Simulation summary

With HSE06+D3, we obtain for CS2 (space group Cmce) (at 0.5 GPa) a computed smallest direct gap of 4.015 eV.

With HSE06, we obtain for monoclinic ordered CuGaSe₀.₅Te₁.₅ (space group C2) (biaxial ε_∥ = -2.4%, (001) plane) a computed smallest direct gap of 1.361 eV, an energy relative to the unstrained cell of 8.970 meV/atom and a mean in-plane stress, positive in tension of -2.337 GPa.

With PBEsol+D3(BJ), we obtain for monoclinic LiAlSiGeO₆ (space group P2) (biaxial ε_∥ = +0.5%, (010) plane) a computed smallest direct gap of 4.596 eV.

Calculations on orthorhombic ordered AlAs₀.₂Sb₀.₈ (space group Imm2) (at 2 GPa) with mBJ yield a computed smallest direct gap of 1.532 eV.